DFT results

Calculations on Ba2Ti2PN3 in Imma with MACE-MPA-0 (machine-learned potential) yield an incompressibility of 71 GPa. Calculations on Ba5 La3 Te8 in No. 166 with r2SCAN+rVV10 yield an incompressibility of 42 GPa.